Computed values

When Re$_2$SCl$_{12}$ [P2$_1$/m] is calculated with r²SCAN+rVV10, the volume of the unit cell is 744.6 Å³ and the number of atoms in the cell is 30.
When V$_4$Si$_3$Ge [R3] is calculated with PET-OMAD-S (machine-learned potential), the volume of the unit cell (hexagonal axes, 24 atoms) is 316.6 Å³.